With PBEsol, we obtain for the (11-20) surface of KIrF6 in R-3m (3.8 Å film) a net magnetization of 0.25 μB/atom.